With EAM (force field), we obtain for MoPt4 (I4/m) a unit-cell volume of 152.4 Å³ and a number of formula units Z of 2.